{"compound": "Ta5 V1", "space_group": "#164", "method": "r2SCAN meta-GGA", "unit cell volume (Z = 1) [Å³]": 103.9, "volume per atom [Å³]": 17.32}
{"compound": "GaAlSe3", "space_group": "R32", "method": "DFT-LDA", "unit cell volume (hexagonal axes, Z = 6) [Å³]": 614.0, "volume per atom [Å³]": 20.47}
{"compound": "ZrCo6Ge4Si2", "space_group": "P-6m2", "method": "vdW-DF-cx", "unit cell volume [Å³]": 164.8, "number of atoms in the cell": 13}
{"compound": "Al1 Ca4 Ga2", "space_group": "#166", "method": "BEEF-vdW", "unit cell volume (hexagonal axes, Z = 3) [Å³]": 601.2}
{"compound": "Co2 Fe2 O11 Sr5", "space_group": "#139", "method": "r2SCAN+U", "unit cell volume (Z = 2) [Å³]": 532.8}
{"compound": "Ge1 Pd2 Sm1", "space_group": "#62", "method": "r2SCAN meta-GGA", "unit cell volume (16 atoms) [Å³]": 299.8}
{"compound": "Au3 Y1", "space_group": "#59", "method": "HSE06+D3", "unit cell volume (Z = 2) [Å³]": 149.9}
{"compound": "SnGe2Se3", "space_group": "P-3m1", "method": "DFT (PBE)", "unit cell volume (Z = 1) [Å³]": 146.1}
{"compound": "B4 Fe1 Na6 O10", "space_group": "#2", "method": "PBE+U", "unit cell volume [Å³]": 282.4, "number of formula units Z": 1}
{"compound": "Li2CN2", "space_group": "I4/mmm", "method": "PET-MAD-S 1.6 (machine-learned potential)", "unit cell volume (Z = 2) [Å³]": 116.7, "volume per atom [Å³]": 11.67}
{"compound": "Au1 Pd1 Zr4", "space_group": "#123", "method": "r2SCAN+SOC", "unit cell volume [Å³]": 123.3, "number of atoms in the cell": 6}
{"compound": "anatase TiO2", "space_group": "I41/amd", "method": "vdW-DF3-opt2", "unit cell volume [Å³]": 137.2, "number of atoms in the cell": 12}
{"compound": "Cr6 P1 Sb5", "space_group": "#155", "method": "DFT (PBEsol)", "unit cell volume (hexagonal axes, Z = 3) [Å³]": 651.8}
{"compound": "B1 K1 O4 Si1", "space_group": "#173", "method": "DFT (PBE)", "unit cell volume (14 atoms) [Å³]": 168.4}
{"compound": "chalcopyrite copper aluminium diselenide", "space_group": "#122", "method": "BLYP", "unit cell volume [Å³]": 375.4, "number of formula units Z": 4}
{"compound": "zincblende gallium antimonide", "space_group": "#216", "method": "r2SCAN+rVV10", "unit cell volume (Z = 4) [Å³]": 227.4}